With r2SCAN meta-GGA, we obtain for ZnTeO3 (Pbca) a Zn RMS displacement per axis at 298 K of 0.100 Å, a Te RMS displacement per axis at 298 K of 0.088 Å and an O RMS displacement per axis at 298 K of 0.111 Å. With r²SCAN with HSE06 band edges, we obtain for a Se-on-F antisite in SrCuSeF (P4/nmm, no. 129) (optimal growth conditions for forming the defect) a formation energy at the VBM for charge state 0 of 3.74 eV and a formation energy at the VBM for charge state -1 of 3.85 eV. Calculations on Sn₂GeSe₃ (Immm, no. 71) with r²SCAN+rVV10 yield a V_zz(Sn) of -1.27 ×10²¹ V/m², a V_zz(Ge) of 2.62 ×10²¹ V/m², a germanium electric field gradient (EFG) asymmetry parameter of 0.04, a modulus of the germanium nuclear quadrupole coupling e²Qq/h of 12.4 MHz and a maximum germanium nuclear quadrupole resonance (NQR) frequency of 2.07 MHz. With r²SCAN with HSE06 band edges, we obtain for an Al-on-Mo antisite in Al₂Mo₃O₁₂ (Pbcn, no. 60) (8d site (0.15, 0.1, 0.38), growth conditions most favorable to the defect) (remark: further charges may be stable) a formation energy at the VBM for charge state -2 of 11.47 eV and a formation energy at the VBM for charge state -3 of 16.01 eV. With r2SCAN meta-GGA, we obtain for MgRh5Al4 (P4/mmm) a stiffness coefficient c11 of 351 GPa, a stiffness coefficient c12 of 120 GPa, a stiffness coefficient c13 of 112 GPa, a stiffness coefficient c33 of 325 GPa, a stiffness coefficient c44 of 113 GPa and a stiffness coefficient c66 of 113 GPa. With r2SCAN meta-GGA, we obtain for Y₂CrNiSi₂C (Cm, no. 8) a calculated E_gap of 0.00 eV. With r2SCAN meta-GGA, we obtain for LaNi₂B₂ (C2/c, no. 15) a ΔH_f of -0.48 eV/atom. Calculations on ReN₂ (P2₁/c, no. 14) with HSE06 hybrid DFT yield a calculated E_gap of 0.17 eV. Calculations on Ga₂AlN₃ (Imm2, no. 44) with r²SCANh yield a low-frequency dielectric constant of 8.9. Calculations on LuRhIn (Pnma) with r2SCAN meta-GGA yield a Fermi-level DOS projected onto Lu 5d orbitals (per eV per Lu atom) of 0.41, a Fermi-level DOS projected onto Lu 4f orbitals (per eV per Lu atom) of 0.003, a Fermi-level DOS projected onto Rh 4d orbitals (per eV per Rh atom) of 0.35, a Fermi-level DOS projected onto In 5s orbitals (per eV per In atom) of 0.046 and a Fermi-level DOS projected onto In 5p orbitals (per eV per In atom) of 0.38. With HSE06 hybrid DFT, we obtain for a (101̄0)-oriented surface of CsNO₃ (P3₁, no. 144) (terminated by O over O and O, from the bulk band edges) a surface electron affinity of 1.74 eV. With r²SCAN+rVV10, we obtain for Cs₂NpAt₆ (Fm3̄m, no. 225) an electron effective mass for density of states calculations of 5.9 m₀, a N_C (300 K) of 3.6e+20 cm^-3, an energy separation to the next conduction band of the same spin of 0.00 eV, a hole effective mass of 1.3 m₀, a hole DOS effective mass of 3.5 m₀ and an effective DOS N_v (T = 300 K) of 1.7e+20 cm^-3. Calculations on MgCr₃(SO₄)₃(SeO₄)₃ (P1, no. 1) with r²SCAN+U yield an effective DOS N_v (T = 300 K) of 8.4e+20 cm^-3, a VB1–VB2 splitting in the spin channel of the VBM of 0.01 eV and an energy separation between the spin-up and spin-down valence-band maxima of 0.62 eV. With r2SCAN meta-GGA, we obtain for Zr₆NbRh₅ (Immm, no. 71) an ε″ (interband, 3 eV) of 14 and an ε″ (interband, 5 eV) of 12. With r²SCAN with HSE06 band edges, we obtain for Mg on Cu's site in delafossite YCuO2 (R-3m) (in the growth that favours it most) a formation energy with the Fermi level at midgap of 2.88 eV. Calculations on GeTa(PO₄)₃ (R3c, no. 161) with r2SCAN meta-GGA yield an E_hull of 0.0 meV/atom, a cohesion energy of 5.75 eV/atom, a density ρ of 3.98 g cm⁻³ and an E_form (SOC) of -2.445 eV/atom. With HSE06 hybrid DFT, we obtain for the F-C pair (Fᵢ–Cᵢ) in 4H-SiC (remark: the host may rearrange around C_i–F_i(+3); the host may rearrange around C_i–F_i(+1)) a charge-state transition level (3+/+) referenced to the VBM of 0.66 eV and a charge-state transition level (3+/+) under the CBM of 2.48 eV. Calculations on VNbGe₂ (P6̄m2, no. 187) (pressurized to 5 GPa) with DFT (PBEsol) yield a net magnetization of 0.39 μB per atom. With r²SCAN+rVV10, we obtain for an Ir (111)/Nd₂O₂S (0001) stack (remark: this method failed a lab check: work of separation) a work of separation W_sep of 1.41 J/m2. With r²SCAN + SOC, we obtain for holes in LiMgAuSn (F4̄3m, no. 216) (remark: The undoped crystal's own electrons and holes change the coefficient by 10 μV/K or more up to 10²⁰ per cm³ at 300 K, up to 10²¹ at 600 K and up to 10²¹ at 900 K, and the second set's often at heavier doping and lower temperature too. Those values, of which some even have their sign reversed, hang on the overlap, and on giving electrons and holes the same relaxation time. r2SCAN can close a real gap. HSE06 gives these bands no gap) a (S²σ/τ)_max at room temperature of 0.036 ×10¹⁰ W/(m K² s), a (S²σ/τ)_max at T = 600 K of 0.28 ×10¹⁰ W/(m K² s) and a (S²σ/τ)_max at T = 900 K of 0.91 ×10¹⁰ W/(m K² s). Calculations on Ag₂S₂O₅ (P2₁/m, no. 11) with r²SCAN+rVV10 yield a calculated E_gap of 1.90 eV. Calculations on a (101)-oriented surface of Rb₂CrF₅ (Pnma, no. 62) (terminated by Rb over 2 F) with r²SCAN+U yield a calculated surface bandgap E_g of 3.11 eV. With HSE06 hybrid DFT, we obtain for GaAlS₃ (P2₁/m, no. 11) a calculated E_gap of 2.68 eV. Calculations on ordered ScSn₀.₅Ge₀.₅ (P2₁/m, no. 11) with r2SCAN meta-GGA yield a calculated band gap with SOC of 0.00 eV.